Calculated properties

At the r2SCAN level, La2GdMg3Rh2Pt [Amm2] shows an average net Bader charge per La atom of 1.26 e, an average net Bader charge per Gd atom of 1.40 e, an average net Bader charge per Mg atom of 1.38 e, an average net Bader charge per Rh atom of -2.34 e and an average net Bader charge per Pt atom of -3.36 e.
At the r²SCAN+rVV10 shifted to the HSE06 gap level, C12H16BN6NaS3 [P-1] shows a n(0) of 1.79, a high-frequency dielectric constant of 3.22, an index of refraction n for 589 nm light of 1.84, a zero-frequency electronic birefringence Δn(0) of 0.121, a birefringence Δn at 589 nm of 0.147 and an Abbe number Vd of 22.
At the PBEsol level, SrCuP [F-43m] shows a frequency of the lowest Γ-point optical mode (negative values denote imaginary frequencies) of 66.91 cm-1.
At the PET-MAD-S 1.6 (machine-learned potential) level, Ta2HfSi2C5 [P3m1] (remark: without LO-TO splitting) shows a highest-frequency Γ mode without LO–TO splitting of 818 cm-1.